SnAg$_2$Se$_3$ in Fdd2, no. 43
functional: MACE-MPA-0 (machine-learned potential)
cell volume (96 atoms): 2745 Å³